First-principles data

1. AuPt2Ni2Sc in No. 44, +0.8% isotropic strain within the (001) plane: hybrid DFT (HSE06) density of states within about 0.2 eV of the Fermi energy 0.423 states/eV per atom, strain energy 1.678 meV atom⁻¹, average in-plane stress (σxx + σyy)/2 (tensile > 0) 2.260 GPa
2. Ru6CaAs4 in No. 187: DFT (r2SCAN) second-order elastic constant C11 337 GPa, second-order elastic constant C12 137 GPa, second-order elastic constant C13 153 GPa, second-order elastic constant C33 290 GPa, second-order elastic constant C44 103 GPa
3. Mg3BN3 in No. 123: DFT-PBEsol lowest zone-centre optic mode frequency (negative when imaginary) 145.3 1/cm
4. LaNi3/GaSb(100) contact: DFT (r2SCAN) interface energy -0.72 J m⁻²
5. Cmcm ScSi(001) on P63mc AlN(10-10): r²SCAN+rVV10 d_min (film–substrate) 1.80 angstrom, interface dipole 0.366 eV
6. TiO2 in No. 62: hybrid DFT (HSE06) calculated Eg 4.8 eV; vs experimental value: TiO2 (phase not stated): band gap = 3.12 eV (300 K)
7. ZrCe3Rb3Se8 in No. 166: r²SCAN+rVV10 spin splitting between the valence band edges 1.46 eV, fully spin-polarised energy range at the bottom of the conduction band 0.08 eV
8. La2Ni4AuGe3 in P-4m2: DFT (r2SCAN) average La Bader charge 1.58 e, average Ni Bader charge -0.32 e, average Au Bader charge -0.76 e, average Ge Bader charge -0.38 e
9. SnZrS3 in No. 62, S interstitial: r²SCAN+rVV10 with HSE06 band edges (remark: further charges may be stable) emission bandwidth at 300 K for hole capture by a center of charge -2 0.34 eV
10. Al12PdCa2 in No. 125: DFT (r2SCAN) average Ca Bader charge 1.34 e
11. Cu3SnP4O16 in No. 6: DFT (r2SCAN) shear modulus 28.2 GPa, Young's modulus of elasticity 70.3 GPa, Poisson's ratio (μ) 0.24, mass density 3.84 g/cc, hydrostatic bulk modulus 38.4 GPa, universal elastic anisotropy index 9.1
12. Mn2CrAl in Fm-3m: DFT (r2SCAN) ε2^inter(0.5 eV) 30, ε2^inter(0.75 eV) 20, ε2^inter(1 eV) 15, ε2^inter(1.25 eV) 28, ε2^inter(1.5 eV) 27, ε2^inter(2 eV) 10
13. BaHfTe2 in Cmcm: DFT (r2SCAN) E_f -1.4 eV atom⁻¹
14. MgZnIn2F6 in Fm-3m: DFT (r2SCAN) (remark: without LO-TO splitting) ω_max(Γ) 463 1/cm
15. GaPtY in No. 62: DFT (r2SCAN) (remark: without LO-TO splitting) ω_max(Γ) 212 1/cm
16. Co2FeY2(021) in No. 64: DFT (r2SCAN) surface energy σ 1.4 J m⁻²
17. InZnIrBa in No. 160: PET-OMAD-S (machine-learned potential) V/N 25 Å^3/atom
18. BeLiF3 in No. 15: DFT (r2SCAN) hole effective mass along [10−1] 2.0 m_0, effective mass of holes in the b direction 19 m_0, hole effective mass at 25° from the c* axis 22 m_0
19. CsCeCrO4 in Imma: r²SCAN+U shifted to the HSE06 gap long-wavelength refractive index 2.12, ε∞ 4.48, optical constant n at 589 nm 2.22, double refraction at long wavelengths 0.116, double refraction for 589 nm light 0.159, direct optical absorption onset E_onset at 1 μm⁻¹ 2.65 eV
20. AuPdSc2 in No. 123: DFT (r2SCAN) ε2^inter(3 eV) 5.9, ε2^inter(5 eV) 12
21. 1T-NbSe2: DFT (LDA) density of states within about 0.4 eV of the Fermi energy 0.525 states/eV per atom
22. La2Se2S in No. 36: DFT (r2SCAN) Kurtz–Perry effective second-harmonic generation coefficient dKP 13.7 pm/V, d_max for E(2ω) ∥ E(ω) 22.2 pm/V, Miller's rule coefficient Δ 0.057 pm/V
23. AlB4N5 in No. 119, (001)-plane biaxial strain: -2.25%, cell clamped out of plane: DFT (r2SCAN) strain energy 18.41 meV atom⁻¹, average in-plane stress (σxx + σyy)/2 (tensile > 0) -20.51 GPa
24. AlGa2AuCa in No. 44: DFT (r2SCAN) resistivity–mean free path product along the worst axis 15.3 ×10⁻¹⁶ Ω m²
25. V7Ni in I4/mmm: DFT (r2SCAN) hydrostatic bulk modulus 191 GPa
26. PuTcPH2 in Cmcm: DFT (r2SCAN) density of states at the Fermi energy including spin-orbit interaction 0.65 per eV per atom
27. zinc-blende AlAs in F-43m, Be on Al's site next to a vacancy of Al: DFT (r2SCAN) (remark: the host may rearrange around Be_Al–v_Al(0); Be_Al–v_Al can rearrange into a lower defect) metastable trap level Et − Ev (−/0) 0.64 eV
28. stannite CdCu2GeSe4: PET-MAD-S 1.6 (machine-learned potential) V/N 23 Å^3/atom
29. K3H5P4O14 in C2/c: r²SCAN shifted to the HSE06 gap refractive index at 589 nm in a direction 18° from the a axis 1.51, real part of the refractive index for E ∥ b at 589 nm 1.52, RI at 589 nm (21° from the c axis) 1.54
30. NiRh2MgC in No. 123: MACE-MPA-0 (machine-learned potential) lowest zone-centre optic mode frequency (negative when imaginary) 78.57 1/cm
31. Al2GeTe in I-42d: r²SCAN + SOC relaxation-time-normalized electrical conductivity of the undoped crystal parallel to the a axis at 600 K 5.3e-05 ×10¹⁸ per Ω m s, relaxation-time-normalized electrical conductivity of the undoped crystal parallel to the a axis at 900 K 0.0057 ×10¹⁸ per Ω m s, undoped electrical conductivity over relaxation time along the c axis at 600 K 3.6e-05 ×10¹⁸ per Ω m s, undoped electrical conductivity over relaxation time along the c axis at 900 K 0.0038 ×10¹⁸ per Ω m s
32. GeBr2F10 in No. 14, electron carriers: r²SCAN + SOC maximum PF/τ at 300 K 5.1 ×10¹⁰ W/(m K² s), maximum PF/τ at 600 K 10 ×10¹⁰ W/(m K² s), maximum PF/τ at 900 K 12 ×10¹⁰ W/(m K² s)